Computed values

Crystal; Symmetry; Case; Theory; Remark; Result; experimental value
TiMnRu₂; P4/mmm; -; r2SCAN meta-GGA; -; "energy above the hull (EAH) 31 meV/atom; cohesive energy 5.58 eV per atom; total DOS at the Fermi energy 0.65 per eV per atom; band-structure Sommerfeld coefficient γ_band 6.08 mJ/(mol K²); theoretical density 9.03 g/cc"; -
ScMn₃Ni₈; P3m1; -; r2SCAN meta-GGA; -; "energy above the hull (EAH) 48 meV/atom; cohesive energy 4.50 eV per atom; total DOS at the Fermi energy 1.00 per eV per atom; band-structure Sommerfeld coefficient γ_band 28.2 mJ/(mol K²); theoretical density 7.60 g/cc"; -
Zr₂Ge; P6̄2m; -; r2SCAN meta-GGA; -; "energy above the hull (EAH) 28 meV/atom; cohesive energy 5.87 eV per atom; total DOS at the Fermi energy 0.52 per eV per atom; band-structure Sommerfeld coefficient γ_band 3.69 mJ/(mol K²); theoretical density 6.94 g/cc"; -
Hf2ZrS6; C2/m; -; r²SCAN+rVV10; -; "vibrational entropy S_vib at T = 50 K 30.6 J/(mol K); vibrational entropy S_vib at T = 100 K 83.7 J/(mol K); vibrational entropy S_vib at T = 200 K 186.3 J/(mol K); vibrational entropy S_vib at T = 298 K 262.8 J/(mol K); vibrational entropy S_vib at T = 600 K 411.3 J/(mol K); vibrational entropy S_vib at T = 1000 K 524.7 J/(mol K)"; -
ScZr₄C₄O; I4/m; element: O; a learned potential, harmonic, on a structure that the potential relaxed and DFT didn't; -; "MLIP ratio of the top to the bottom of the first phonon gap (1 if gapless) 1.02; zero-point energy from a machine-learned potential 69.7 meV/atom; vibrational entropy at 298 K from a machine-learning potential 166 J/(mol K); MLIP-predicted mean oxygen phonon frequency 371 cm-1; one-dimensional root-mean-square displacement of oxygen at 298 K (MLIP) 0.067 Å"; -
PrTeCl; P4/nmm; -; r²SCAN+rVV10; -; "constant-volume heat capacity at 50 K 30.3 J/(mol K); constant-volume heat capacity at 100 K 55.2 J/(mol K); constant-volume heat capacity at 200 K 68.7 J/(mol K); constant-volume heat capacity at 298 K 72.0 J/(mol K); constant-volume heat capacity at 600 K 74.1 J/(mol K); constant-volume heat capacity at 1000 K 74.7 J/(mol K)"; -
Ba₃Y₂F₁₂; P4/mbm; -; r2SCAN meta-GGA; -; "vibrational entropy S_vib at T = 50 K 53 J/(mol K); vibrational entropy S_vib at T = 100 K 158 J/(mol K); vibrational entropy S_vib at T = 200 K 352 J/(mol K); vibrational entropy S_vib at T = 298 K 495 J/(mol K); vibrational entropy S_vib at T = 600 K 774 J/(mol K); vibrational entropy S_vib at T = 1000 K 986 J/(mol K)"; -
lanthanum diselenide (LaSe2); P4/nmm; -; r²SCAN+rVV10; -; "energy above the hull (EAH) 35 meV/atom; cohesive energy 5.22 eV per atom; total DOS at the Fermi energy 0.15 per eV per atom; band-structure Sommerfeld coefficient γ_band 1.08 mJ/(mol K²); theoretical density 6.43 g/cc"; -
Pd₈Ag; I4/mmm; -; r2SCAN meta-GGA; -; "energy above the hull (EAH) 13 meV/atom; cohesive energy 3.97 eV per atom; total DOS at the Fermi energy 1.37 per eV per atom; band-structure Sommerfeld coefficient γ_band 29.07 mJ/(mol K²); theoretical density 11.66 g/cc"; -
CuScHfSe₄; Imma; -; r2SCAN meta-GGA; -; "energy above the hull (EAH) 0.0 meV/atom; cohesive energy 4.90 eV per atom; total DOS at the Fermi energy 0.007 per eV per atom; band-structure Sommerfeld coefficient γ_band 0.119 mJ/(mol K²); theoretical density 6.19 g/cc; formation energy E_f calculated with spin–orbit coupling (SOC) -1.412 eV per atom"; -
La₄Ni₃Ge; Pmm2; -; r²SCAN+DMFT at 600 K with a fixed double counting; -; "magnetic-ion contribution to the states at the poorer edge of the DMFT gap (0 if there is no gap or a wide band sets it) 0.00 %; electronic heat capacity coefficient by DMFT 18.32 mJ/(mol K²)"; -
Ti₂Mo₅; R3̄m; -; r2SCAN meta-GGA; -; "energy above the hull (EAH) 17 meV/atom; cohesive energy 5.49 eV per atom; total DOS at the Fermi energy 0.74 per eV per atom; band-structure Sommerfeld coefficient γ_band 12.11 mJ/(mol K²); theoretical density 8.74 g/cc"; -
ZrNb₂ReS₈; P3m1; under biaxial strain of -0.8% in the (0001) plane; PBEsol+DMFT; doubtful: the k-mesh, or the interpolation on it, may be too coarse; coefficient of the T-linear term in the electronic heat capacity 20.21 mJ/(mol K²); -
Pt₂Pd₆AsP; Cm; -; PBEsol+DMFT; -; coefficient of the T-linear term in the electronic heat capacity 9.44 mJ/(mol K²); -
ZnRh₂Pt; I4/mmm; -; PBEsol+DMFT; -; coefficient of the T-linear term in the electronic heat capacity 9.604 mJ/(mol K²); -
HgMnTiI₆; P312; -; r²SCAN+U+rVV10; -; "energy above the hull (EAH) 102 meV/atom; total DOS at the Fermi energy 0.05 per eV per atom; band-structure Sommerfeld coefficient γ_band 0.99 mJ/(mol K²); theoretical density 5.71 g/cc; formation energy E_f calculated with spin–orbit coupling (SOC) -0.647 eV per atom"; -
Sr₃AlO; Pm3̄m; -; r²SCAN+rVV10; -; "energy above the hull (EAH) 14 meV/atom; cohesive energy 3.79 eV per atom; total DOS at the Fermi energy 0.39 per eV per atom; band-structure Sommerfeld coefficient γ_band 4.65 mJ/(mol K²); theoretical density 3.72 g/cc"; -
SnP3; R-3m; -; r2SCAN meta-GGA; -; "cohesive energy 3.38 eV per atom; total DOS at the Fermi energy 0.21 per eV per atom; band-structure Sommerfeld coefficient γ_band 2.00 mJ/(mol K²); theoretical density 4.13 g/cc; formation energy E_f calculated with spin–orbit coupling (SOC) -0.022 eV per atom"; density = 4.1 g/cm³ (273 K)
lead disulfide (PbS2); R3̄m; -; a learned potential, harmonic, at constant volume, without any electrons' part, on a structure that the potential relaxed and DFT didn't; -; harmonic phonon heat capacity at 298 K calculated with a machine-learned potential 69.6 J/(mol K); -
Ni5Pd12Pt; C2/m; -; r2SCAN meta-GGA; -; "energy above the hull (EAH) 41 meV/atom; cohesive energy 4.34 eV per atom; total DOS at the Fermi energy 0.79 per eV per atom; band-structure Sommerfeld coefficient γ_band 33.5 mJ/(mol K²); theoretical density 11.61 g/cc; formation energy E_f calculated with spin–orbit coupling (SOC) 0.006 eV per atom"; -
Y2Cu5Zn5; Pmmm; -; r2SCAN meta-GGA; -; "energy above the hull (EAH) 42 meV/atom; cohesive energy 3.20 eV per atom; total DOS at the Fermi energy 0.49 per eV per atom; band-structure Sommerfeld coefficient γ_band 13.8 mJ/(mol K²); theoretical density 7.33 g/cc"; -
Ca₂SiSe₄; Pnma; -; r²SCAN+rVV10; -; "vibrational entropy S_vib at T = 50 K 32.9 J/(mol K); vibrational entropy S_vib at T = 100 K 90.3 J/(mol K); vibrational entropy S_vib at T = 200 K 180.6 J/(mol K); vibrational entropy S_vib at T = 298 K 242.2 J/(mol K); vibrational entropy S_vib at T = 600 K 359.1 J/(mol K); vibrational entropy S_vib at T = 1000 K 447.3 J/(mol K)"; -
Y₈GaSn₂; C2/m; -; r2SCAN meta-GGA; -; "energy above the hull (EAH) 121 meV/atom; cohesive energy 4.30 eV per atom; total DOS at the Fermi energy 0.85 per eV per atom; band-structure Sommerfeld coefficient γ_band 22.1 mJ/(mol K²); theoretical density 5.30 g/cc; formation energy E_f calculated with spin–orbit coupling (SOC) -0.450 eV per atom"; -
Sr2PtAl7; P-4m2; -; r2SCAN meta-GGA; -; "energy above the hull (EAH) 87 meV/atom; cohesive energy 3.89 eV per atom; total DOS at the Fermi energy 0.34 per eV per atom; band-structure Sommerfeld coefficient γ_band 8.0 mJ/(mol K²); theoretical density 4.38 g/cc; formation energy E_f calculated with spin–orbit coupling (SOC) -0.440 eV per atom"; -